Calculated properties

According to r²SCAN, M'-YbTaO4 has a modulus of elasticity in shear of 75.6 GPa, a Young's modulus of 195 GPa, a Poisson's ratio of 0.29, a ρ_calc of 9.73 g cm⁻³, a modulus of hydrostatic compression of 147 GPa and a universal anisotropy of 0.47.
At the r2SCAN with HSE06 band edges level, F incorporated on the O sublattice in MgTi2O2(PO4)2 in P21/c (4e (0.23, 0.16, 1.0)) (remark: further charges may be stable; Its formation energy is below zero at every Fermi level, so either the crystal takes up this defect in bulk, or a competing phase that would limit it isn't listed) shows an unpaired electron count at charge +1 of 0.00 and an unpaired electron count at charge 0 of 1.
At the r²SCAN level, filled skutterudite ThOs4As12 shows a Pugh's ratio B/G of 1.42, a longitudinal sound velocity vL of 5.36 km s⁻¹, a transverse wave speed cT of 3.23 km s⁻¹, a mean sound velocity vm of 3.57 km s⁻¹, a Debye temperature (ΘD) of 402 K and a minimum lattice contribution to the thermal conductivity of 0.94 W/(m·K).
At the r2SCAN shifted to the HSE06 gap level, Ti3Sb2(PO4)6 in R3 shows a photon energy at which the direct absorption coefficient reaches 1 μm⁻¹ of 3.86 eV, a theoretical onset energy in excess of the band gap Eg of 0.01 eV, a photon energy at which the direct absorption coefficient reaches 10 μm⁻¹ of 4.43 eV, a linear absorption coefficient (direct transitions, 589 nm) of 0.00 per μm and an ideal solar cell efficiency η (thickness L = 0.5 μm, direct absorption) of 0.1 %.
At the r2SCAN+U level, AlMoO2(OH)2 in P21 shows a formation energy of -2.08 eV atom⁻¹.
According to PET-OMAD-S (machine-learned potential), YScTl2S4 in P2/m (remark: without LO-TO splitting) has a highest phonon wavenumber at q = 0 (without LO–TO splitting) of 279 cm⁻¹.
At the r2SCAN+U level, Co3Cr4(PO4)6 in P-1 (600 K) shows a median phonon MFP for thermal transport of 24 nm, a median phonon group velocity (heat-carrying modes) of 3.9 km s⁻¹ and a median lifetime of heat-carrying phonons of 5.3 ps.
According to r2SCAN with spin–orbit coupling, holes in Na2Cd(SO4)2 in C2/c has a peak relaxation-time-normalized power factor at 300 K of 11 ×10¹⁰ W/(m K² s), a peak relaxation-time-normalized power factor at 600 K of 15 ×10¹⁰ W/(m K² s) and a peak relaxation-time-normalized power factor at 900 K of 14 ×10¹⁰ W/(m K² s).
According to r²SCAN, Zr2ZnIn3 in Cmmm has a twice the first moment of the Eliashberg function α²F(ω) of 83.7 meV² and an α²F-weighted log-average phonon energy from r2SCAN, including any correction for SOC of 15.1 meV.
At the MS-B86bl level, the (11-20) surface of In2Al2PAs3 in P3m1 (10.3 Å film) shows an E_vac − E_CBM of 3.64 eV.
According to r²SCAN, Co5RhPt6 in Immm has a Vzz at the Rh nucleus of -2.58 ×10²¹ V/m² and a (Vxx − Vyy)/Vzz at the Rh site of 0.91.
According to r2SCAN+rVV10, ThZrTiO6 in Cm (under uniaxial strain of -0.8% in the [100] direction) has an average volume per atom of 13.7 Å³/atom.
At the GGA-PBEsol level, In2Al3PAs4 in Imm2 (+2% biaxial strain in the (001) plane) shows a lowest ω_opt(Γ) (< 0 if imaginary) of 49.42 cm⁻¹.
According to HSE, PbSiO4 in I41/amd has a theoretical smallest direct gap of 2.00 eV and a theoretical band gap including spin-orbit coupling of 2.03 eV.
At the r²SCAN level, Ba2TiIrO6 in Fm-3m shows an average atomic basin volume of barium from Bader analysis of 20.2 Å^3, an average atomic basin volume of titanium from Bader analysis of 7.0 Å^3, an average atomic basin volume of iridium from Bader analysis of 11.8 Å^3 and an average atomic basin volume of oxygen from Bader analysis of 11.5 Å^3.
According to r²SCAN, Pa2Ru3Si in R-3m has a formation energy of -0.72 eV atom⁻¹.
At the GGA-PBEsol level, Ti2Co4CuRh in P4/mmm (periodic 2/2 multilayer) shows a theoretical Eg of 0.00 eV.
At the r²SCAN level, Y6GaS5 in C2/m shows a second-order elastic constant C11 of 157 GPa, a second-order elastic constant C12 of 43.7 GPa, a second-order elastic constant C13 of 60.0 GPa, a second-order elastic constant C22 of 158 GPa, a second-order elastic constant C23 of 60.5 GPa and a second-order elastic constant C33 of 140 GPa.
According to r²SCAN, a crystalline W3Ti gate on a-ZrO2, with 2 O/nm² at the interface (remark: a learned potential made the glass) has a metal work function after separation from the dielectric of 4.345 eV and an unrelaxed W_sep of 3.565 J m-2.
According to r2SCAN with HSE06 band edges, N incorporated on the O sublattice in Ba3(PO4)2 in R-3m (Wyck. 18h, x/a = 0.15, y/b = 0.85, z/c = 0.57, allowed chemical potentials that minimize the defect's E_f) has an E_form (EF at midgap) of 1.25 eV.
At the r²SCAN level, Lu2(CN2)3 in R32 shows a Vzz at the N nucleus of 1.80 ×10²¹ V/m², a (Vxx − Vyy)/Vzz at the N site of 0.50, a N quadrupolar coupling magnitude of 0.889 MHz and a max. NQR freq. (N) of 0.777 MHz.
According to HSE, NaO3 in Imm2 has a theoretical Eg of 3.33 eV.
According to r2SCAN+rVV10, meyerhofferite (CaB3O3(OH)5·H2O) has an energy separation between the two highest valence bands of 0.00 eV.
According to r2SCAN with spin–orbit coupling, electrons in MgZn4Te5 in P3m1 has a thermoelectric power at 900 K and a carrier density of 1e+18 cm⁻³ of -470 μV/K, a thermoelectric power at 900 K and a carrier density of 1e+19 cm⁻³ of -285 μV/K and a thermoelectric power at 900 K and a carrier density of 1e+20 cm⁻³ of -162 μV/K.
According to r2SCAN+rVV10 with HSE06 band edges, BiTaO4(110) (Pnna) deposited on BAs(110) (F-43m) has a band offset VBM(BiTaO4) − VBM(BAs) of -3.51 eV and a band offset CBM(BiTaO4) − CBM(BAs) of -1.05 eV.
At the r²SCAN level, In3Ga5P8 in R3m shows a lowest ω_opt(Γ) (< 0 if imaginary) of 34.43 cm⁻¹, an isotropic average of the lattice thermal conductivity tensor at 300 K of 34.70 W/(m·K), a lattice contribution to the thermal conductivity normal to the c axis at 300 K of 39.86 W/(m·K), a lattice thermal conductivity parallel to c (300 K) of 24.36 W/(m·K) and an isotropic average of the lattice thermal conductivity tensor at 300 K in the absence of isotopic disorder of 35.84 W/(m·K).
According to r²SCAN, Th3AsN3 in R3m has a magnetic moment per atom of 0.00 μB/atom.
According to r²SCAN, a (111) slab of TaWB2 in Amm2 has a molecular N2 adsorption energy (DFT, r2SCAN) of -0.75 eV.
According to r2SCAN+U, Cs2NpO4 in I4/mmm has a modulus of elasticity in shear of 24 GPa and a Young's modulus of 61 GPa.
According to r²SCAN, LiC2O2 in C2/m has a Vzz at the Li nucleus of -0.033 ×10²¹ V/m², a (Vxx − Vyy)/Vzz at the Li site of 0.16, a Li quadrupolar coupling magnitude of 0.032 MHz and a max. NQR freq. (Li) of 0.016 MHz.
According to r²SCAN, Sr7Sn(BO3)6 in R-3 has a percent change in lattice parameter a per 1% change in volume of 0.42 and an axial strain εc (%) at a volume strain of 1% of 0.16.
At the r²SCAN level, Sb2RuTiO6 in C2/m shows a formation energy of -1.50 eV atom⁻¹.